Simulation summary

- monoclinic Co2K3F7(100) in C2, F-terminated, with K beneath, from the bulk band edges: r2SCAN+U E_vac − E_VBM 4.73 eV